## WVLiO6 [R3, No. 146]
PBEsol, harmonic, at constant volume results
constant-volume heat capacity at 298 K (PBEsol, harmonic approximation): 164.7 J/(mol K)

## Hg4MgTbLi [I-4m2, No. 119]
PBEsol, harmonic, at constant volume results
constant-volume heat capacity at 298 K (PBEsol, harmonic approximation): 167.3 J/(mol K)

## ThPO3F3 [Cc, No. 9]
PBEsol, harmonic, at constant volume results
constant-volume heat capacity at 298 K (PBEsol, harmonic approximation): 149.6 J/(mol K)

## IrThSi3 [I4mm, No. 107], element: Ir
PBEsol, harmonic, at constant volume results
constant-volume heat capacity at 298 K (PBEsol, harmonic approximation): 111.0 J/(mol K)

## MgCu2S2 [P-3m1, No. 164]
PBEsol, harmonic, at constant volume results
constant-volume heat capacity at 298 K (PBEsol, harmonic approximation): 116.0 J/(mol K)

## Bi2AgKS4 [R-3m, No. 166]
PBEsol, harmonic, at constant volume results
constant-volume heat capacity at 298 K (PBEsol, harmonic approximation): 191.2 J/(mol K)

## Sn2Mo3Ti3B [P-62m, No. 189], element: Sn
PBEsol, harmonic, at constant volume results
constant-volume heat capacity at 298 K (PBEsol, harmonic approximation): 198.9 J/(mol K)

## Li3BO3 [P63/m, No. 176]
PBEsol, harmonic, at constant volume results
constant-volume heat capacity at 298 K (PBEsol, harmonic approximation): 112.0 J/(mol K)